ZnGeAsP (space group I2_12_12_1, orthorhombic) by r²SCAN => rms displacement of P along one axis at 0 K 4.8 pm, rms displacement of P along one axis at 300 K 8.3 pm, rms displacement of Zn along one axis at 0 K 4.6 pm, rms displacement of Zn along one axis at 300 K 9.9 pm, rms displacement of Ge along one axis at 0 K 4.0 pm, rms displacement of Ge along one axis at 300 K 8.2 pm